Simulation summary

[hybrid DFT (HSE06)] Sr3CaAu4P4 (C2/m): mixing enthalpy with respect to P63/mmc SrAuP and P63/mmc CaAuP = 4.494 meV per atom
[r2SCAN with HSE06 band edges] Ca2SnO4 (Pbam), Sn_Ca center (remark: further charges may be stable): zero-phonon line (ZPL) for hole capture at q = 0 = 3.07 eV, E_rel (h⁺ capture at q = 0) = 1.02 eV, average vibrational quantum for hole capture by a center of charge 0 = 54 meV, HR factor S, lower limit (h⁺ capture, charge state 0) = 18.8, classical barrier ΔE_b for non-radiative hole capture in the 0 charge state = 1.02 eV, emission maximum assuming radiative hole capture by a center of charge 0 = 2.04 eV
[hybrid DFT (HSE06)] CH7CuN9 (C2/c): calculated E_g (direct) = 3.30 eV
[MACE-MPA-0 (machine-learned potential)] VFeIrPt (Pmmm) (remark: without LO-TO splitting): top zone-centre optical mode = 219 cm⁻¹
[r2SCAN shifted to the HSE06 gap] Sr2NdCu2NbO8 (I4/mcm): static refractive index n(0) = 2.25, ε_∞ = 5.05, 589 nm refractive index = 2.38, long-wavelength Δn = 0.252, double refraction for 589 nm light = 0.359, Abbe value = 10
[DFT (r2SCAN)] PdCu2Au (I4/mmm): reflectivity at 450 nm = 55 %, reflectivity at 550 nm = 61 %, reflectivity at 633 nm = 65 %, reflectivity at 650 nm = 66 %
[DD-RSH-CAM] MgSnO3 (R3c), Li_Mg center (remark: further charges may be stable): (-/0) defect level above the top of the valence band = 2.23 eV, (-/0) defect level below the bottom of the conduction band = 3.33 eV
[hybrid DFT (HSE06)] 4H-SiC, P_Si–P_Si complex: E_b for Fermi energy at the valence band edge (> 0 is attractive) = -0.51 eV, E_b for Fermi energy at mid-gap (> 0 is attractive) = -0.51 eV, E_b for Fermi energy at the conduction band edge (> 0 is attractive) = -0.09 eV, E_b for neutral defects (> 0 is attractive) = -0.09 eV
[r2SCAN+rVV10] Cs6ScS4 (P6_3mc): asymmetry parameter of the electric field gradient at Sc = 0.00
[PET-OMat-S (machine-learned potential)] Ru4IrCo (P3m1), -0.8% uniaxial strain along [11-20]: mean atomic volume = 13.4 Å^3/atom
[DFT (PBEsol)] TaNbWMo (P4mm): lowest zone-centre optic mode frequency (negative when imaginary) = 125.3 cm⁻¹, basal-plane resistivity due to electron-phonon scattering at 300 K = 4.286 uOhm cm, c-axis resistivity due to electron-phonon scattering at 300 K = 4.514 uOhm cm, electron-phonon coupling strength λ = 0.245, electron mean free path at 300 K = 17.11 nm
[DFT (r2SCAN)] Sr3Mg2Ag4 (C2/m): ε_2^inter(0.5 eV) = 101, ε_2^inter(0.75 eV) = 46, ε_2^inter(1 eV) = 24, ε_2^inter(1.25 eV) = 16, ε_2^inter(1.5 eV) = 12, ε_2^inter(2 eV) = 7.2
[DFT (r2SCAN)] VMnNi2 (I4/mmm): formation energy = -0.22 eV atom⁻¹
[DFT (r2SCAN)] CrPd6Pt2 (P-1): compression modulus = 195 GPa
[r2SCAN with HSE06 band edges] Ruddlesden–Popper Sr3Ti2O7 (I4/mmm), N on O's site, site 8g at 0 0.5 0.1: PL FWHM (300 K, electron capture, initial charge 0) = 0.68 eV
[DFT (r2SCAN)] G-phase Zr6Co16Ge7: theoretical density = 8.56 g/cm³, energy relative to the most stable decomposition products = 37 meV per atom, cohesive energy E_c = 5.12 eV atom⁻¹, density of states at the Fermi level = 0.40 per eV per atom
[DFT (r2SCAN)] HfRuB4 (Cmmm): principal component of the electric field gradient at the hafnium site = 4.48 ×10²¹ V/m², asymmetry parameter of the electric field gradient at Hf = 0.67, Hf quadrupolar coupling magnitude = 365 MHz, highest zero-field quadrupole resonance frequency of the Hf nuclei = 74.5 MHz, principal component of the electric field gradient at the ruthenium site = 0.88 ×10²¹ V/m², asymmetry parameter of the electric field gradient at Ru = 0.61
[DFT (r2SCAN)] Mn5FeGe3 (P6_3/mcm): compression modulus = 93 GPa
[DFT (r2SCAN)] BiTe4I (P3m1): total magnetic moment per atom = 0.00 μB/atom
[WC] In3Al2N5 (R-3m): mean atomic volume = 11.1 Å^3/atom
[r2SCAN+rVV10] beta-CsBiS2 (P21/c): convex hull distance ΔE_hull = 30 meV per atom, cohesive energy E_c = 3.27 eV atom⁻¹, theoretical density = 5.07 g/cm³, formation energy with SOC = -0.839 eV atom⁻¹
[DFT (r2SCAN)] ordered ZnSe0.5S0.5 (P-4m2), temperature: 300: largest eigenvalue of κ_lat (r2SCAN, phonon BTE, T = 300 K) = 19.03 W m-1 K-1, directionally averaged lattice thermal conductivity κ_l at 300 K for a monoisotopic composition (Peierls–Boltzmann equation, r2SCAN) = 19.30 W m-1 K-1, Γ_4ph/Γ_total of heat-carrying phonons at 300 K (r2SCAN, BTE) = 13.7 %, phonon mean free path at which the normalized cumulative κ_L reaches 0.5 (BTE with r2SCAN, T = 300 K) = 270.4 nm, lattice thermal conductivity along the a axis at 300 K from the Boltzmann transport equation with r2SCAN = 19.03 W m-1 K-1, κ_L along b at 300 K (r2SCAN, phonon BTE) = 19.03 W m-1 K-1
[DFT (r2SCAN)] BaIn2Sn (P2_1/m): Bader partial charge averaged over Ba sites = 1.26 e, Bader partial charge averaged over In sites = -0.31 e, Bader partial charge averaged over Sn sites = -0.64 e
[DFT (r2SCAN)] Hf3TiC2Se2 (P3m1) (remark: metallic, and in good metals electrons carry most of the heat): bulk modulus divided by modulus of rigidity = 1.39, longitudinal wave speed c_L = 5.61 km/s, shear-wave speed c_s = 3.40 km/s, average sound speed v_avg = 3.76 km/s, characteristic Debye temperature Θ = 451 K, κ_L,min = 1.1 W m-1 K-1